First-principles data

Within DFT-r2SCAN, GeSbZr (space group P4/nmm) is found to have a phonon energy below which half of the resistivity at 77 K lies of 15 meV.
C16H16BeN2O3 (space group P-1) was studied in r2SCAN+rVV10, where its energy above hull equals 178 meV/atom, its cohesive energy equals 5.09 eV/atom and its density equals 1.40 g/cm³.
AgBiIn4 (space group C2/m) was studied in DFT-r2SCAN, where its colour CIELAB (L*) equals 92, its colour CIELAB (a*) equals 0.00, its colour CIELAB (b*) equals 1 and its colour CIELAB (C*) equals 1.
CMn2Si2Th2 (space group C2/m) was studied in DFT-r2SCAN, where its states at Fermi level with spin-orbit coupling equals 0.59 per eV per atom.